First-principles data

[r2SCAN meta-GGA] tetragonal ordered Ta2.5Nb0.5Sn [P-4m2]: volume of the unit cell = 148.5 Å³, number of atoms in the cell = 8
[r2SCAN meta-GGA] tetragonal Nb4Ru [I4/m]: unit cell volume (10 atoms) = 170.2 Å³